Simulation summary

* Ir₂Co₂PtAl₅ [C2/m, no. 12]: DFT (PBEsol) volume of the unit cell 258.2 Å³, number of formula units Z 2, volume per atom 12.91 Å³
* yttrium oxybromide (YOBr) [R3̄m, no. 166]: HSE06+D3(BJ) volume of the unit cell (hexagonal axes) 361.9 Å³, number of atoms in the cell 18
* CdZn₃O₄ [Amm2, no. 38]: WC volume of the unit cell 211.7 Å³, number of formula units Z 2
* alpha-Sn [Fd-3m]: rSCAN volume of the unit cell 282.9 Å³, number of atoms in the cell 8, volume per atom 35.37 Å³
* NaPuSn₂Cl₈ [P1̄, no. 2]: r2SCAN+U volume of the unit cell 360.1 Å³, number of atoms in the cell 12
* Ni₂TiTe₂ [R3̄m, no. 166]: r2SCAN+rVV10 volume of the unit cell (hexagonal axes, 15 atoms) 299.8 Å³, volume per atom 19.99 Å³
* PtFeNi₄ [Pmmm, no. 47]: DFT (PBEsol) volume of the unit cell (6 atoms) 68.41 Å³, volume per atom 11.40 Å³
* Mo₃S₃Se₂Te [P3m1, no. 156]: rVV10 volume of the unit cell (9 atoms) 185.4 Å³, volume per atom 20.61 Å³
* PdGaAl [F-43m]: DFT (PBEsol) volume of the unit cell (12 atoms) 203.7 Å³
* L12 Ni3Ge [Pm-3m]: DFT (PBE) volume of the unit cell 45.75 Å³, number of formula units Z 1
* 9R copper: DFT (r2SCAN) volume of the unit cell (hexagonal axes) 103.0 Å³, number of atoms in the cell 9, volume per atom 11.44 Å³
* Rh₄Pt₃ [Imm2, no. 44]: DFT (r2SCAN) volume of the unit cell (Z = 2) 201.6 Å³, volume per atom 14.40 Å³
* CdHg3STe3 [Pmm2]: MACE-MPA-0 (machine-learned potential) volume of the unit cell 275.0 Å³, number of formula units Z 1, volume per atom 34.38 Å³
* Hf₂ScCu₃Al₆ [C2/m, no. 12]: r2SCAN+SOC volume of the unit cell 381.9 Å³, number of atoms in the cell 24, volume per atom 15.91 Å³
* antifluorite rubidium oxide [Fm3̄m, no. 225]: DFT (PBE) volume of the unit cell 325.2 Å³, number of atoms in the cell 12
* hcp Sc [P63/mmc]: DFT (r2SCAN) volume of the unit cell (2 atoms) 49.76 Å³, volume per atom 24.88 Å³
* HfSiC₂ [R3m, no. 160]: SevenNet-0 (machine-learned potential) volume of the unit cell (hexagonal axes) 155.4 Å³, number of formula units Z 3
* Pb₂ZrNbO₆ [P4mm, no. 99]: DFT (r2SCAN) volume of the unit cell (10 atoms) 142.2 Å³, volume per atom 14.22 Å³
* Si₂CGe [Cm, no. 8]: DFT (r2SCAN) volume of the unit cell (24 atoms) 351.3 Å³
* SrNi₂P₂ [I4/mmm, no. 139]: PET-OMat-S (machine-learned potential) volume of the unit cell 166.5 Å³, number of atoms in the cell 10
* SnGeO₂S₂ [Cmmm, no. 65]: DFT-LDA volume of the unit cell 184.6 Å³, number of formula units Z 2
* rock-salt titanium carbide [Fm3̄m, no. 225]: DFT (PBEsol) volume of the unit cell 79.22 Å³, number of atoms in the cell 8, volume per atom 9.902 Å³
* RuIn₃ [P4₂/mnm, no. 136]: MACE-MPA-0 (machine-learned potential) volume of the unit cell (Z = 4) 364.2 Å³, volume per atom 22.76 Å³
* SC16 gallium arsenide: GFN1-xTB (tight binding) volume of the unit cell 353.3 Å³, number of atoms in the cell 16
* Sr₂ZrGeO₆ [Pnma, no. 62]: DFT (r2SCAN) volume of the unit cell (Z = 4) 603.6 Å³
* Na₅(N₃)Cl₄ [R3̄m, no. 166]: DFT (r2SCAN) volume of the unit cell (hexagonal axes, Z = 3) 711.7 Å³
* Ga₂TaNbO₈ [P2, no. 3]: mBEEF volume of the unit cell 127.9 Å³, number of formula units Z 1
* Y₂RhNi [P4/mmm, no. 123]: PET-OMat-S (machine-learned potential) volume of the unit cell (Z = 1) 79.12 Å³
* In₃Ga₂As₃Sb₂ [F222, no. 22]: DFT (PBEsol) (remark: doubtful: it relaxed to a cell whose proportions differ from the given one's by over 8%) volume of the unit cell 1136 Å³, number of formula units Z 4, volume per atom 28.40 Å³
* CuAsCl4 [C2/m]: PBE+D3(BJ) volume of the unit cell (Z = 2) 274.3 Å³
* Cu₂CrF₆ [Pnnm, no. 58]: r2SCAN+U volume of the unit cell (Z = 2) 227.5 Å³
* calcium hydride bromide (CaHBr) [P4/nmm, no. 129]: DFT (r2SCAN) volume of the unit cell 121.0 Å³, number of atoms in the cell 6